DFT results

monoclinic Fe₃Co₂Ga (C2/m, monoclinic) | r²SCAN | unit cell volume 141.7 Å³ | number of atoms in the cell 12
trigonal Mo₆B₂Ge (P312, trigonal) | MS-PBEl | unit cell volume 133.8 Å³ | number of atoms in the cell 9 | volume per atom 14.87 Å³
orthorhombic Ti₆CuRhPt₄ (Pmmm, orthorhombic) | GGA-PBEsol (remark: doubtful: it relaxed to a cell whose proportions differ from the given one's by over 8%) | unit cell volume (Z = 1) 176.2 Å³ | volume per atom 14.68 Å³
orthorhombic chromium diarsenide (CrAs₂) (Cmc2₁, orthorhombic) | GGA-PBEsol | unit cell volume 179.0 Å³ | number of formula units Z 4 | volume per atom 14.92 Å³